DFT results

r²SCAN gives Na₃Np₂MoN₆ (space group No. 12) an abs(m_spin) on Np (SOC) of 1.67 μ_B and an abs(m_spin) on Mo (SOC) of 0.89 μ_B.
r2SCAN+rVV10 gives Tl2CuNpCl8 (space group P2/m) an abs(m_spin) on Cu (SOC) of 0.57 μ_B and an abs(m_spin) on Np (SOC) of 2.70 μ_B.